Computed values

Calculations on YAgSe2 (P2/m) with r2SCAN yield a lattice constant a of 6.954 Å, a lattice constant b of 4.190 Å, a lattice constant c of 7.232 Å, a density of 5.591 g/cm³, a mean distance to the nearest neighbour of 2.697 Å and a β of the conventional cell of 90.71 °. Measurements on YAgSe2 (orthorhombic, AgErSe2 type, P212121) find a density of 5.79 g/cm³ (X-ray density).